{"compound": "Bi2AlS4I", "space_group": "C2/m", "method": "PET-MAD-S 1.6 (machine-learned potential)", "conventional cell volume (Z = 2) [Å³]": 417.7, "volume per atom [Å³]": 26.11}